Simulation summary

| Crystal | Symmetry | Method | net spin magnetic moment including spin–orbit interaction [μB per formula unit] |
|---|---|---|---|
| Fr3Ni2O4 | P21/m | r²SCAN+U | 1.00 |
| La10Sn3As3 | P-62m | r2SCAN meta-GGA | 1.31 |
| Ba5Au2 | C2/c | r2SCAN meta-GGA | 0.37 |
| Ba8SrAu4 | C2/m | r2SCAN meta-GGA | 0.51 |
| Y2PtGe2 | C2/m | r2SCAN meta-GGA | 0.29 |
| Y5Ir2Bi | I4/mcm | r2SCAN meta-GGA | 0.42 |
| La4SnSbO | Cmcm | r²SCAN+rVV10 | 1.87 |
| Rb2Co2PaO6 | Cm | r²SCAN+U | 0.99 |
| Ca8In2Sn | C2/m | r2SCAN meta-GGA | 0.83 |
| Tl2ZnPu3O12 | P-1 | r²SCAN+U | 1.87 |